First-principles data

Within PBEsol, ZrRuAuZn [Pmmm] is found to have a volume of the conventional unit cell (4 atoms) of 63.79 Å³.

La2Ni17 [R-3m] was studied in PBEsol, where its cell volume V (hexagonal axes, 57 atoms) equals 711.2 Å³ and its volume per atom equals 12.48 Å³.